DFT results

monoclinic HfO2(11-1) surface | HSE06, as a correction to r²SCAN | surface electron affinity by HSE06 2.21 eV | surface ionisation energy by HSE06 7.92 eV; vs observed: HfO2 (phase not stated): surface electron affinity = 2.5 eV